CaPdZn2Si [Imm2]
functional: r²SCAN
elastic constant C44: 33.2 GPa
elastic constant C55: 34.2 GPa
elastic constant C66: 24.5 GPa

LaSb3O9 [Cmcm]
functional: r²SCAN
elastic constant C44: 86.4 GPa
elastic constant C55: 18.9 GPa
elastic constant C66: 47.8 GPa